[r2SCAN] NiPt6Al2 [Fmmm]: mean Bader charge on nickel atoms = 0.26 e, mean Bader charge on platinum atoms = -0.80 e, mean Bader charge on aluminum atoms = 2.26 e